{"compound": "Y2Pt6ZnB", "space_group": "R-3m", "method": "r2SCAN", "mean Bader charge (Y) [e]": 1.88, "mean Bader charge (Pt) [e]": -0.76, "mean Bader charge (Zn) [e]": 0.42, "mean Bader charge (B) [e]": 0.40}
{"compound": "LaCeHgO2", "space_group": "I4mm", "method": "r2SCAN", "mean Bader charge (La) [e]": 1.91, "mean Bader charge (Ce) [e]": 1.91, "mean Bader charge (Hg) [e]": -1.11, "mean Bader charge (O) [e]": -1.35}
{"compound": "CaSi2B2O8", "space_group": "Pnma", "method": "r2SCAN", "mean Bader charge (Ca) [e]": 1.69, "mean Bader charge (Si) [e]": 3.34, "mean Bader charge (B) [e]": 2.45, "mean Bader charge (O) [e]": -1.66}
{"compound": "CaY3Mg2", "space_group": "P4/mmm", "method": "r2SCAN", "mean Bader charge (Ca) [e]": 1.07, "mean Bader charge (Y) [e]": 0.40, "mean Bader charge (Mg) [e]": -1.14}
{"compound": "VMnFe", "space_group": "P3m1", "method": "r2SCAN", "mean Bader charge (V) [e]": 0.70, "mean Bader charge (Mn) [e]": -0.30, "mean Bader charge (Fe) [e]": -0.40}
{"compound": "CaPdAs", "space_group": "P-6m2", "method": "r2SCAN", "mean Bader charge (Ca) [e]": 1.46, "mean Bader charge (Pd) [e]": -0.66, "mean Bader charge (As) [e]": -0.80}
{"compound": "LaAg6Zn2", "space_group": "P4/mmm", "method": "r2SCAN", "mean Bader charge (La) [e]": 1.52, "mean Bader charge (Ag) [e]": -0.19, "mean Bader charge (Zn) [e]": -0.20}
{"compound": "SrAlON", "space_group": "Pca21", "method": "r2SCAN", "mean Bader charge (Sr) [e]": 1.54, "mean Bader charge (Al) [e]": 2.49, "mean Bader charge (O) [e]": -1.63, "mean Bader charge (N) [e]": -2.40}
{"compound": "Sb6O5F8", "space_group": "P1", "method": "r2SCAN+rVV10", "mean Bader charge (Sb) [e]": 2.09, "mean Bader charge (O) [e]": -1.29, "mean Bader charge (F) [e]": -0.76}
{"compound": "ZrVRu", "space_group": "Imma", "method": "r2SCAN", "mean Bader charge (Zr) [e]": 1.40, "mean Bader charge (V) [e]": 0.37, "mean Bader charge (Ru) [e]": -1.77}
{"compound": "Y3Ag4SnS8", "space_group": "R-3m", "method": "r2SCAN", "mean Bader charge (Ag) [e]": 0.50, "mean Bader charge (Y) [e]": 2.03, "mean Bader charge (Sn) [e]": 1.32, "mean Bader charge (S) [e]": -1.17}
{"compound": "Sr2YPd9", "space_group": "R-3m", "method": "r2SCAN", "mean Bader charge (Sr) [e]": 1.33, "mean Bader charge (Y) [e]": 1.89, "mean Bader charge (Pd) [e]": -0.50}
{"compound": "YZrNi2", "space_group": "Amm2", "method": "r2SCAN", "mean Bader charge (Y) [e]": 1.51, "mean Bader charge (Zr) [e]": 1.33, "mean Bader charge (Ni) [e]": -1.42}
{"compound": "ordered Zr0.5Ti0.5Te2", "space_group": "P2/m", "method": "r2SCAN+rVV10", "mean Bader charge (Zr) [e]": 1.73, "mean Bader charge (Ti) [e]": 1.50, "mean Bader charge (Te) [e]": -0.81}
{"compound": "Na2Pd3O7", "space_group": "P-1", "method": "r2SCAN", "mean Bader charge (Na) [e]": 0.89, "mean Bader charge (Pd) [e]": 1.48, "mean Bader charge (O) [e]": -0.89}
{"compound": "Sr2MnTaO6", "space_group": "I4/mmm", "method": "r2SCAN+U", "mean Bader charge (Sr) [e]": 1.64, "mean Bader charge (Mn) [e]": 1.88, "mean Bader charge (Ta) [e]": 2.97, "mean Bader charge (O) [e]": -1.36}